First-principles data

Mg2In5 (I4/mmm); r2SCAN; Vzz at the Mg nucleus: -0.20 ×10²¹ V/m²; quadrupole asymmetry parameter for magnesium: 0.39; modulus of the magnesium nuclear quadrupole coupling e²Qq/h: 0.964 MHz; Mg NQR frequency ν_NQR (highest line): 0.281 MHz
Nb2WSe2S4 (Cm); r2SCAN+rVV10; Vzz at the W nucleus: -17.6 ×10²¹ V/m²; quadrupole asymmetry parameter for tungsten: 0.01
Ti4MnCo (P4/mmm); r2SCAN; Vzz at the Mn nucleus: -0.39 ×10²¹ V/m²; quadrupole asymmetry parameter for manganese: 0.00; modulus of the manganese nuclear quadrupole coupling e²Qq/h: 3.11 MHz; Mn NQR frequency ν_NQR (highest line): 0.932 MHz; Vzz at the Co nucleus: -1.01 ×10²¹ V/m²; quadrupole asymmetry parameter for cobalt: 0.00
YNb2Ru2 (I4/mmm); r2SCAN; Vzz at the Y nucleus: 2.78 ×10²¹ V/m²; quadrupole asymmetry parameter for yttrium: 0.00; Vzz at the Nb nucleus: 9.12 ×10²¹ V/m²; quadrupole asymmetry parameter for niobium: 0.00; modulus of the niobium nuclear quadrupole coupling e²Qq/h: 70.6 MHz; Nb NQR frequency ν_NQR (highest line): 11.8 MHz
Lu2GeO5 (Pnma); r2SCAN; Vzz at the Ge nucleus: 6.94 ×10²¹ V/m²; quadrupole asymmetry parameter for germanium: 0.80; modulus of the germanium nuclear quadrupole coupling e²Qq/h: 32.9 MHz; Ge NQR frequency ν_NQR (highest line): 5.19 MHz
ordered Mg1.5Zn0.5Au (P4/mmm); r2SCAN; Vzz at the Zn nucleus: 0.29 ×10²¹ V/m²; quadrupole asymmetry parameter for zinc: 0.00; modulus of the zinc nuclear quadrupole coupling e²Qq/h: 0.844 MHz; Zn NQR frequency ν_NQR (highest line): 0.253 MHz
PtAlIrO6 (P-31c); r2SCAN; Vzz at the Al nucleus: 0.18 ×10²¹ V/m²; quadrupole asymmetry parameter for aluminum: 0.00; modulus of the aluminum nuclear quadrupole coupling e²Qq/h: 0.639 MHz; Al NQR frequency ν_NQR (highest line): 0.192 MHz; Vzz at the O nucleus: 11.4 ×10²¹ V/m²; quadrupole asymmetry parameter for oxygen: 0.77
Cs2NpNb3O12 (R-3m); r2SCAN; Vzz at the Cs nucleus: 0.21 ×10²¹ V/m²; quadrupole asymmetry parameter for cesium: 0.00; modulus of the cesium nuclear quadrupole coupling e²Qq/h: 0.017 MHz; Cs NQR frequency ν_NQR (highest line): 0.004 MHz; Vzz at the Np nucleus: 2.85 ×10²¹ V/m²; quadrupole asymmetry parameter for neptunium: 0.00
HfMnP (Pnma); r2SCAN; Vzz at the Hf nucleus: -6.25 ×10²¹ V/m²; quadrupole asymmetry parameter for hafnium: 0.11; modulus of the hafnium nuclear quadrupole coupling e²Qq/h: 510 MHz; Hf NQR frequency ν_NQR (highest line): 109 MHz; Vzz at the Mn nucleus: -1.61 ×10²¹ V/m²; quadrupole asymmetry parameter for manganese: 0.82
SrAgZn3 (Cmcm); r2SCAN; Vzz at the Sr nucleus: -1.46 ×10²¹ V/m²; quadrupole asymmetry parameter for strontium: 0.04; modulus of the strontium nuclear quadrupole coupling e²Qq/h: 10.7 MHz; Sr NQR frequency ν_NQR (highest line): 1.79 MHz; Vzz at the Ag nucleus: 2.71 ×10²¹ V/m²; quadrupole asymmetry parameter for silver: 0.12
La2WC3 (Cmce); r2SCAN; Vzz at the W nucleus: -19.8 ×10²¹ V/m²; quadrupole asymmetry parameter for tungsten: 0.59
C12H12Cl4N2Pd (P-1); r2SCAN+rVV10; Vzz at the N nucleus: 1.95 ×10²¹ V/m²; quadrupole asymmetry parameter for nitrogen: 0.42; modulus of the nitrogen nuclear quadrupole coupling e²Qq/h: 0.964 MHz; N NQR frequency ν_NQR (highest line): 0.825 MHz
Sr3Zn3Si (C2/m); r2SCAN; Vzz at the Si nucleus: 1.13 ×10²¹ V/m²; quadrupole asymmetry parameter for silicon: 0.42
LaNiSi2 (Cmmm); r2SCAN; Vzz at the La nucleus: -3.83 ×10²¹ V/m²; quadrupole asymmetry parameter for lanthanum: 0.48; modulus of the lanthanum nuclear quadrupole coupling e²Qq/h: 19.1 MHz; La NQR frequency ν_NQR (highest line): 3.99 MHz; Vzz at the Ni nucleus: -2.07 ×10²¹ V/m²; quadrupole asymmetry parameter for nickel: 0.11
TbZn2 (Imma); r2SCAN; Vzz at the Zn nucleus: 4.74 ×10²¹ V/m²; quadrupole asymmetry parameter for zinc: 0.04; modulus of the zinc nuclear quadrupole coupling e²Qq/h: 14.0 MHz; Zn NQR frequency ν_NQR (highest line): 4.19 MHz
Y7In3N2 (Cmmm); r2SCAN; Vzz at the N nucleus: -1.32 ×10²¹ V/m²; quadrupole asymmetry parameter for nitrogen: 0.40; modulus of the nitrogen nuclear quadrupole coupling e²Qq/h: 0.651 MHz; N NQR frequency ν_NQR (highest line): 0.554 MHz
LaPd6Si6 (Ibam); r2SCAN; Vzz at the La nucleus: 4.93 ×10²¹ V/m²; quadrupole asymmetry parameter for lanthanum: 0.83; modulus of the lanthanum nuclear quadrupole coupling e²Qq/h: 24.6 MHz; La NQR frequency ν_NQR (highest line): 4.87 MHz
Tl2Mg2US6 (C2/m); r2SCAN+rVV10; Vzz at the Tl nucleus: -8.43 ×10²¹ V/m²; quadrupole asymmetry parameter for thallium: 0.13; Vzz at the Mg nucleus: 0.111 ×10²¹ V/m²; quadrupole asymmetry parameter for magnesium: 0.08; modulus of the magnesium nuclear quadrupole coupling e²Qq/h: 0.534 MHz; Mg NQR frequency ν_NQR (highest line): 0.160 MHz
ScTaIr2 (Pm); r2SCAN; Vzz at the Sc nucleus: 2.69 ×10²¹ V/m²; quadrupole asymmetry parameter for scandium: 0.79; modulus of the scandium nuclear quadrupole coupling e²Qq/h: 14.3 MHz; Sc NQR frequency ν_NQR (highest line): 2.86 MHz; Vzz at the Ta nucleus: -4.89 ×10²¹ V/m²
Sc3PdN (Pm-3m); r2SCAN; Vzz at the Sc nucleus: -7.45 ×10²¹ V/m²; quadrupole asymmetry parameter for scandium: 0.00; modulus of the scandium nuclear quadrupole coupling e²Qq/h: 39.6 MHz; Sc NQR frequency ν_NQR (highest line): 8.49 MHz; Vzz at the Pd nucleus: 0.00 ×10²¹ V/m²; Vzz at the N nucleus: 0.00 ×10²¹ V/m²
K2YGaI6 (R3); r2SCAN+rVV10; Vzz at the Y nucleus: 0.21 ×10²¹ V/m²; quadrupole asymmetry parameter for yttrium: 0.00; Vzz at the Ga nucleus: 0.38 ×10²¹ V/m²; quadrupole asymmetry parameter for gallium: 0.00; modulus of the gallium nuclear quadrupole coupling e²Qq/h: 1.58 MHz; Ga NQR frequency ν_NQR (highest line): 0.792 MHz
C13H19NO6 (P21); r2SCAN+rVV10; Vzz at the N nucleus: -8.74 ×10²¹ V/m²; quadrupole asymmetry parameter for nitrogen: 0.25; modulus of the nitrogen nuclear quadrupole coupling e²Qq/h: 4.32 MHz; N NQR frequency ν_NQR (highest line): 3.51 MHz
SrFeF6 (R-3m); r2SCAN+U; Vzz at the F nucleus: 13.7 ×10²¹ V/m²; quadrupole asymmetry parameter for fluorine: 0.32
Pb2CrO4(TeO3) (P2_1/c); r2SCAN; Vzz at the Cr nucleus: 0.94 ×10²¹ V/m²; quadrupole asymmetry parameter for chromium: 0.48; modulus of the chromium nuclear quadrupole coupling e²Qq/h: 3.42 MHz; Cr NQR frequency ν_NQR (highest line): 1.78 MHz; Vzz at the Te nucleus: -48.5 ×10²¹ V/m²; quadrupole asymmetry parameter for tellurium: 0.10